Calculated properties

At the DFT-HSE06 level, the gallium telluride Ga2Te5 in No. 87 shows a cell volume of 457.8 Å³, a number of formula units Z of 2 and a volume per atom of 32.70 Å³.